First-principles data

At the r2SCAN level, the (310) Cu6TaNbTe8 surface in F-43m shows a γ_surf of 0.5 J/m².

According to PBEsol, the (11-20) PtNi2Si4 surface in R-3m (3.7-Å-thick slab) has a γ_surf of 1.7 J/m².

According to r2SCAN, the (100) Cd5OS4 surface in I-4m2 has a γ_surf of 0.5 J/m².

At the rev-vdW-DF2 level, the (11-20) InGa3BP5 surface in R3m (7.6-Å-thick slab) (remark: doubtful: it includes the strain energy of another functional's geometry) shows a γ_surf of 0.6 J/m².